DFT results

1. PtGaGe [#216]: r2SCAN unit cell volume (Z = 4) 212.5 Å³
2. Zr2IrPt [Pmc21]: r2SCAN cell volume V 150.2 Å³, number of formula units Z 2
3. ScPt2Si2 [#12]: r2SCAN unit cell volume (10 atoms) 164.9 Å³, volume per atom 16.49 Å³
4. Cs2MgGe3Se8 [#19]: PBE conventional cell volume 1958 Å³, number of atoms in the cell 56, volume per atom 34.97 Å³
5. VIr [#221]: HSEsol unit cell volume 27.52 Å³, number of formula units Z 1
6. BaNi2GeSn [I4mm]: PBE conventional cell volume 223.7 Å³, number of formula units Z 2
7. ScZrPd2 [#225]: r2SCAN unit-cell volume 292.5 Å³, number of formula units Z 4
8. HfSb [#198]: r²SCAN-L volume of the conventional unit cell (Z = 4) 176.9 Å³
9. Ca4Ga2As2S3 [#160]: r2SCAN volume of the unit cell (hexagonal axes, 33 atoms) 765.6 Å³
10. Fe2Co4Pd [#160]: EAM (force field) unit cell volume (hexagonal axes, 21 atoms) 251.3 Å³
11. ordered SnS0.5Te0.5 [#8]: PW91 unit cell volume (8 atoms) 233.6 Å³
12. C17H15N3O4S [#2]: r²SCAN+rVV10 volume of the conventional unit cell (Z = 2) 756.8 Å³
13. In3P2Sb [#156]: r2SCAN cell volume (6 atoms) 172.5 Å³
14. Ag2CdTl [#25]: PBE volume of the conventional unit cell (4 atoms) 85.68 Å³, volume per atom 21.42 Å³
15. MoAl5 [R-3c]: LDA unit-cell volume (hexagonal axes, 36 atoms) 535.0 Å³
16. Ta3Mo2 [#69]: PBEsol unit cell volume (Z = 4) 332.9 Å³
17. Y4Ru3Pt9 [#221]: r2SCAN unit cell volume (Z = 2) 545.0 Å³, volume per atom 17.03 Å³
18. MnCo [Pnma]: HISS cell volume 77.71 Å³, number of formula units Z 4
19. gamma-CuI [F-43m]: WC unit cell volume 210.4 Å³, number of formula units Z 4
20. HfTi2Ni2Pd2As4 [#6]: r2SCAN unit-cell volume (11 atoms) 177.1 Å³
21. BaTiAs2 [#194]: SevenNet-0 (machine-learned potential) cell volume V 205.4 Å³, number of formula units Z 2, volume per atom 25.68 Å³
22. Mn5Ga [#65]: PBEsol cell volume (Z = 2) 133.3 Å³
23. BaSr2V2O8 [R-3m]: HSE06 cell volume V (hexagonal axes) 568.6 Å³, number of formula units Z 3
24. K2C2O4·H2O [#15]: r2SCAN cell volume (Z = 4) 557.0 Å³, volume per atom 12.66 Å³
25. Ga2O3 [Pnma]: HSE06 (remark: doubtful: a label or description may not fit the structure that was computed) cell volume V 245.2 Å³, number of formula units Z 4
26. ordered ZnS0.25Se0.25Te0.5 [#156]: r2SCAN unit cell volume (8 atoms) 198.4 Å³
27. PbPdF4 [I4/mcm]: PBE cell volume V (24 atoms) 391.9 Å³
28. NaCuF2 [#166]: HSE06+D3 volume of the unit cell (hexagonal axes, 12 atoms) 166.3 Å³
29. ordered Zr2Mn3In0.5Ga0.5 [#164]: r2SCAN cell volume 213.8 Å³, number of atoms in the cell 12
30. In5PAs3Sb [Imm2]: r2SCAN unit-cell volume 583.7 Å³, number of atoms in the cell 20, volume per atom 29.18 Å³
31. PuNi5 [P6/mmm]: LDA cell volume (6 atoms) 75.13 Å³
32. Rb3P [P63/mmc]: r2SCAN unit cell volume (Z = 2) 324.9 Å³